Simulation summary

Calculations on Co2Ni2SiSn (Pmc21) with PET-OMat-S (machine-learned potential) yield a unit-cell volume of 148.9 Å³ and a number of atoms in the cell of 12.

With r2SCAN meta-GGA, we obtain for InLa5Si2 (I4/mcm) a unit-cell volume of 978.9 Å³, a number of formula units Z of 4 and a volume per atom of 30.59 Å³.

Calculations on Mg3O4Zn (Pmm2) with GGA-PBEsol yield a unit-cell volume of 89.00 Å³ and a number of formula units Z of 1.

Calculations on AuNa3O3 (P42/mnm) with SevenNet-l3i5 (machine-learned potential) yield a unit-cell volume of 420.7 Å³ and a number of atoms in the cell of 28.

With GGA-PBEsol, we obtain for CoFeMn8Pt6 (Fmmm) (remark: not the ground state) a unit-cell volume (64 atoms) of 873.5 Å³.

With GGA-PBE, we obtain for CrRb2Se3Tl (Ama2) a unit-cell volume of 1004 Å³ and a number of atoms in the cell of 28.

With HSE06 hybrid DFT, we obtain for Ca4In6O13 (Iba2) a unit-cell volume of 1288 Å³, a number of formula units Z of 4 and a volume per atom of 14.00 Å³.

Calculations on cubic AsGa with GGA-PBE yield a unit-cell volume of 189.9 Å³ and a number of atoms in the cell of 8.

Calculations on C2Nb (P6/mmm) with DFT-LDA yield a unit-cell volume (Z = 1) of 25.37 Å³ and a volume per atom of 8.455 Å³.

With r2SCAN meta-GGA, we obtain for Pb3ZnS3Se (R3m) a unit-cell volume (hexagonal axes) of 586.0 Å³ and a number of atoms in the cell of 24.

Calculations on H2La2SeTe (P-6m2) with r2SCAN meta-GGA yield a unit-cell volume of 129.0 Å³ and a number of formula units Z of 1.

Calculations on Hg2OS (Cm) with r2SCAN+D3(BJ)-ATM yield a unit-cell volume (Z = 4) of 325.3 Å³.

With r2SCAN meta-GGA, we obtain for Pd2CuGa (Fm-3m) a unit-cell volume of 219.2 Å³ and a number of formula units Z of 4.

With GGA-PBEsol, we obtain for C2GaInTa4 (P-6m2) a unit-cell volume of 117.0 Å³ and a number of atoms in the cell of 8.

Calculations on HfCo2Si2 (P4/nmm) with r2SCAN meta-GGA yield a unit-cell volume of 130.8 Å³ and a number of formula units Z of 2.

With GGA-PBEsol, we obtain for hexagonal diamond (C) a unit-cell volume of 22.45 Å³ and a number of atoms in the cell of 4.

Calculations on InTe (Fm-3m) with PET-OMAD-S (machine-learned potential) yield a unit-cell volume (Z = 4) of 232.3 Å³.

Calculations on zircon-type LuO4P (I41/amd) with r2SCAN+rVV10 yield a unit-cell volume of 272.4 Å³, a number of formula units Z of 4 and a volume per atom of 11.35 Å³.

With r2SCAN meta-GGA, we obtain for Hg2Zn3Te5 (I-4m2) a unit-cell volume of 624.5 Å³ and a number of formula units Z of 2.

With DFT-LDA, we obtain for β-Na3S4Sb a unit-cell volume of 342.3 Å³ and a number of formula units Z of 2.

With r2SCAN meta-GGA, we obtain for AgCaI3 (R-3) a unit-cell volume (hexagonal axes, 30 atoms) of 1171 Å³.

Calculations on C5Sc4TaTi (C2) with r2SCAN meta-GGA yield a unit-cell volume (Z = 4) of 583.4 Å³.

With BLYP, we obtain for NaS (R3m) a unit-cell volume (hexagonal axes, 12 atoms) of 294.9 Å³.

With r2SCAN meta-GGA, we obtain for In2NpO6 (P42/mnm) a unit-cell volume (18 atoms) of 240.8 Å³.

Calculations on AgScSeSrTe2 (Cmcm) with GGA-PBEsol yield a unit-cell volume (24 atoms) of 626.1 Å³.

Calculations on MgO5V2 (Cmcm) with r2SCAN meta-GGA yield a unit-cell volume (32 atoms) of 403.2 Å³.

Calculations on At2Cs2Na2O (I4/mmm) with r2SCAN+D3(BJ) yield a unit-cell volume of 504.3 Å³ and a number of formula units Z of 2.

With r2SCAN+rVV10, we obtain for Br2Cl2GeIn2 (Immm) a unit-cell volume of 407.1 Å³ and a number of atoms in the cell of 14.

With DFT-LDA, we obtain for Al2GaInSb4 (P-4m2) a unit-cell volume of 235.8 Å³ and a number of formula units Z of 1.

With GGA-PBEsol, we obtain for AlGa2InP4 (Cm) a unit-cell volume (16 atoms) of 342.9 Å³.

Calculations on vacancy-ordered double perovskite Cl6PtRb2 (Fm-3m) with r2SCAN meta-GGA yield a unit-cell volume of 989.4 Å³ and a number of atoms in the cell of 36.

With mBEEF, we obtain for ScInGa2N4 (I-4) a unit-cell volume of 210.5 Å³ and a number of formula units Z of 2.